Calculated properties

Calculations on Na₃SbO₄ in #13 (T/K = 600) with DFT (r2SCAN) yield a κL along a in a single 100 nm grain of 1.6 W/(m·K), a κL ∥ b (within one 100 nm grain) of 1.3 W/(m·K) and a c-axis lattice thermal conductivity of a single 100 nm grain of 1.9 W/(m·K).

Calculations on SrPb2O2Se in P21/m (at 300 K) with DFT (r2SCAN) yield a κL along a in a single 100 nm grain of 0.62 W/(m·K), a κL ∥ b (within one 100 nm grain) of 1.9 W/(m·K) and a c-axis lattice thermal conductivity of a single 100 nm grain of 0.72 W/(m·K).

With DFT (r2SCAN), we obtain for Ca₃Al₂(SeO₃)₆ in #167 (T/K = 300) a κL along a in a single 100 nm grain of 2.4 W/(m·K), a κL ∥ b (within one 100 nm grain) of 2.4 W/(m·K) and a c-axis lattice thermal conductivity of a single 100 nm grain of 1.8 W/(m·K).

Calculations on AgCoPdO4 in Imma (at 600 K) with r2SCAN+U yield a κL along a in a single 100 nm grain of 4.0 W/(m·K), a κL ∥ b (within one 100 nm grain) of 4.5 W/(m·K) and a c-axis lattice thermal conductivity of a single 100 nm grain of 3.2 W/(m·K).

With DFT (r2SCAN), we obtain for Ho(SeO₃)Cl in #62 (T/K = 300) a κL along a in a single 100 nm grain of 0.92 W/(m·K), a κL ∥ b (within one 100 nm grain) of 2.9 W/(m·K) and a c-axis lattice thermal conductivity of a single 100 nm grain of 1.6 W/(m·K).

With DFT (r2SCAN), we obtain for RbZn(HSeO3)2Cl in P2/c (at 300 K) a κL along a in a single 100 nm grain of 1.1 W/(m·K) and a c-axis lattice thermal conductivity of a single 100 nm grain of 1.4 W/(m·K).

Calculations on α-ZnMoO₄ (T/K = 300) with DFT (r2SCAN) yield a κL ∥ b (within one 100 nm grain) of 1.1 W/(m·K).

Calculations on Ca₂RhNbO₆ in #14 (T/K = 600) with DFT (r2SCAN) yield a κL along a in a single 100 nm grain of 3.4 W/(m·K), a κL ∥ b (within one 100 nm grain) of 3.1 W/(m·K) and a c-axis lattice thermal conductivity of a single 100 nm grain of 3.2 W/(m·K).

With r2SCAN+rVV10, we obtain for CaBi₂S₄ in #62 (T/K = 300) a κL along a in a single 100 nm grain of 0.91 W/(m·K), a κL ∥ b (within one 100 nm grain) of 2.0 W/(m·K) and a c-axis lattice thermal conductivity of a single 100 nm grain of 0.77 W/(m·K).

Calculations on MnFe₃O₅ in #63 (T/K = 600) with r2SCAN+U yield a κL along a in a single 100 nm grain of 3.4 W/(m·K), a κL ∥ b (within one 100 nm grain) of 2.2 W/(m·K) and a c-axis lattice thermal conductivity of a single 100 nm grain of 2.1 W/(m·K).

Calculations on AgMg₂AlSe₄ in #121 (T/K = 300) with r2SCAN+rVV10 yield a κL along a in a single 100 nm grain of 1.4 W/(m·K), a κL ∥ b (within one 100 nm grain) of 1.4 W/(m·K) and a c-axis lattice thermal conductivity of a single 100 nm grain of 1.5 W/(m·K).

With r2SCAN+rVV10, we obtain for MgGaAlTe4 in I-4 (at 600 K) a κL along a in a single 100 nm grain of 1.4 W/(m·K), a κL ∥ b (within one 100 nm grain) of 1.4 W/(m·K) and a c-axis lattice thermal conductivity of a single 100 nm grain of 1.9 W/(m·K).

Calculations on tolbachite (CuCl₂) (T/K = 300) with r2SCAN+rVV10 yield a κL along a in a single 100 nm grain of 1.4 W/(m·K), a κL ∥ b (within one 100 nm grain) of 9.6 W/(m·K) and a c-axis lattice thermal conductivity of a single 100 nm grain of 0.64 W/(m·K).

With r2SCAN+rVV10, we obtain for SiTeS in #14 (T/K = 600) a κL along a in a single 100 nm grain of 0.44 W/(m·K), a κL ∥ b (within one 100 nm grain) of 0.74 W/(m·K) and a c-axis lattice thermal conductivity of a single 100 nm grain of 1.3 W/(m·K).

With DFT (r2SCAN), we obtain for BaCuO₂(O₂) in #2 (T/K = 300) a κL along a in a single 100 nm grain of 1.9 W/(m·K), a κL ∥ b (within one 100 nm grain) of 2.1 W/(m·K) and a c-axis lattice thermal conductivity of a single 100 nm grain of 1.8 W/(m·K).

With DFT (r2SCAN), we obtain for Ba₅(AsO₄)₃Cl in #176 (T/K = 300) a κL along a in a single 100 nm grain of 0.81 W/(m·K), a κL ∥ b (within one 100 nm grain) of 0.81 W/(m·K) and a c-axis lattice thermal conductivity of a single 100 nm grain of 1.0 W/(m·K).

With DFT (r2SCAN), we obtain for AlCrRhO₆ in #102 (T/K = 300) a κL along a in a single 100 nm grain of 10 W/(m·K), a κL ∥ b (within one 100 nm grain) of 10 W/(m·K) and a c-axis lattice thermal conductivity of a single 100 nm grain of 12 W/(m·K).

Calculations on Pt₆Si₅ in #11 (T/K = 600) with DFT (r2SCAN) (remark: metallic, and in good metals electrons carry most of the heat; by PBEsol, their part is 17 W/(m K) at 300 K; the lattice part leaves out scattering by electrons, so may be too high) yield a κL along a in a single 100 nm grain of 0.98 W/(m·K), a κL ∥ b (within one 100 nm grain) of 1.0 W/(m·K) and a c-axis lattice thermal conductivity of a single 100 nm grain of 0.95 W/(m·K).

Calculations on LuY₃O₆ in #5 (T/K = 300) with DFT (r2SCAN) yield a κL along a in a single 100 nm grain of 4.9 W/(m·K), a κL ∥ b (within one 100 nm grain) of 4.5 W/(m·K) and a c-axis lattice thermal conductivity of a single 100 nm grain of 4.5 W/(m·K).

With DFT (r2SCAN), we obtain for CuCrGeS4 in Imma (at 300 K) a κL along a in a single 100 nm grain of 4.2 W/(m·K), a κL ∥ b (within one 100 nm grain) of 4.1 W/(m·K) and a c-axis lattice thermal conductivity of a single 100 nm grain of 3.9 W/(m·K).

With DFT (r2SCAN), we obtain for K₂MoO₂(P₂O₇) in #15 (T/K = 300) a κL along a in a single 100 nm grain of 0.59 W/(m·K), a κL ∥ b (within one 100 nm grain) of 0.54 W/(m·K) and a c-axis lattice thermal conductivity of a single 100 nm grain of 1.1 W/(m·K).

Calculations on BaAl₄As₂O₁₂ in #87 (T/K = 300) with DFT (r2SCAN) yield a κL along a in a single 100 nm grain of 6.1 W/(m·K), a κL ∥ b (within one 100 nm grain) of 6.1 W/(m·K) and a c-axis lattice thermal conductivity of a single 100 nm grain of 10 W/(m·K).